Calculated properties

At the r²SCAN level, EuCdB5O10 (space group P21/c) (at 600 K) shows a phonon thermal conductivity (κ_ph) of 2.0 W/m-K, a monoisotopic lattice thermal conductivity of 2.1 W/m-K, a κ_L at 100 nm grain size of 1.8 W/m-K, a lattice thermal diffusivity of 0.58 mm²/s, a heat capacity at constant volume (C_v) of 3.53 MJ/(m³ K) and a specific-heat-weighted anharmonic phonon linewidth in percent of frequency of 2.5. At the r²SCAN level, samarium vanadate (space group #88) (at T = 600 K) shows a phonon thermal conductivity (κ_ph) of 3.5 W/m-K, a monoisotopic lattice thermal conductivity of 3.6 W/m-K, a κ_L at 100 nm grain size of 2.9 W/m-K, a lattice thermal diffusivity of 1.2 mm²/s, a heat capacity at constant volume (C_v) of 3.05 MJ/(m³ K) and a specific-heat-weighted anharmonic phonon linewidth in percent of frequency of 3.4.